VPtSSe3 (Pm) was studied in r2SCAN+D3(BJ), where its mean bond length between the V site and its 6 nearest neighbours equals 2.489 angstrom.